{"compound": "Sn2TiO4", "space_group": "P-3m1", "method": "DFT (PBEsol)", "formation energy [eV/atom]": -1.82}
{"compound": "GeSeTe", "space_group": "P3m1", "system": "isolated sheet, 1L nanosheet", "method": "r2SCAN+rVV10", "remark": "doubtful: it includes the strain energy of another functional's geometry", "formation energy [eV/atom]": 0.07}
{"compound": "BeCd4STe4", "space_group": "Imm2", "method": "hybrid DFT (HSE06)", "formation energy [eV/atom]": -0.55}
{"compound": "holmium tungsten boride HoWB4", "space_group": "Pbam", "method": "DFT (r2SCAN)", "formation energy [eV/atom]": -0.66}
{"compound": "WCo intermetallic", "space_group": "P4/mmm", "method": "hybrid DFT (HSE06)", "remark": "doubtful: it includes the strain energy of another functional's geometry", "formation energy [eV/atom]": 0.46}
{"compound": "Ti2SiN", "space_group": "P63/mmc", "method": "DFT (r2SCAN)", "formation energy [eV/atom]": -1.31}
{"compound": "LiGdSi", "space_group": "P-62m", "method": "DFT (r2SCAN)", "formation energy [eV/atom]": -0.61}
{"compound": "CeFe2Zn3 intermetallic", "space_group": "P6/mmm", "method": "MS-B86bl", "remark": "doubtful: it includes the strain energy of another functional's geometry", "formation energy [eV/atom]": -0.07}
{"compound": "magnesium cobalt tin fluoride MgCoSnF6", "space_group": "P312", "method": "r2SCAN+U", "formation energy [eV/atom]": -2.81}
{"compound": "BaMgPdGa intermetallic", "space_group": "R3m", "method": "DFT (r2SCAN)", "formation energy [eV/atom]": -0.49}
{"compound": "Pt2VTeSe5", "space_group": "Cm", "method": "optPBE-vdW", "remark": "doubtful: it relaxed to a cell whose proportions differ from the given one's by over 8%", "formation energy [eV/atom]": -0.40}
{"compound": "BaAu2SiSe3S", "space_group": "P1", "method": "r2SCAN+rVV10", "formation energy [eV/atom]": -0.87}
{"compound": "CdFeSn intermetallic", "space_group": "P4/nmm", "method": "rVV10", "formation energy [eV/atom]": 0.22}
{"compound": "Mg5GaAl2 intermetallic", "space_group": "Cmcm", "method": "DFT (r2SCAN)", "formation energy [eV/atom]": 0.02}
{"compound": "sodium magnesium manganese oxide NaMgMn2O4", "space_group": "P-1", "method": "r2SCAN+U", "formation energy [eV/atom]": -2.25}
{"compound": "potassium strontium protactinium telluride K3Sr2PaTe6", "space_group": "C2/m", "method": "r2SCAN+rVV10", "formation energy [eV/atom]": -1.52}